First-principles data

Q: What does DFT (r2SCAN) give for tetragonal sodium cadmium tin telluride Na2CdSnTe4 [I-4, No. 82]?
A: The net magnetic moment is 0.00 μB per formula unit.

Task: estimate the r2SCAN+U result for monoclinic NpBrCl2 [Cc, No. 9].
Answer: total magnetic moment 4.0 μB/formula unit

Task: estimate the DFT (r2SCAN) result for hexagonal Cr8GaGe3C4 [P-6m2, No. 187].
Answer: net magnetic moment per formula unit 1.48 μB

Q: What does DFT (r2SCAN) give for orthorhombic zinc scandium niobium nitride ZnScNb2N5 [Pnma, No. 62]?
A: The net magnetic moment per formula unit is 0.00 μB.

Task: estimate the DFT (r2SCAN) result for ZrAl [P4/mmm].
Answer: magnetic moment 0.00 μB/formula unit

Task: estimate the DFT (r2SCAN) result for orthorhombic bismuth oxide [Pbcn, No. 60].
Answer: total spin moment 0.00 μB/formula unit

Q: What does r2SCAN+U give for CaCdUF8 [I-4m2]?
A: The magnetic moment is 2.00 μB per formula unit.

Task: estimate the DFT (r2SCAN) result for orthorhombic intermetallic La5RhSn4 [Cmcm, No. 63].
Answer: total spin moment per formula unit 0.00 μB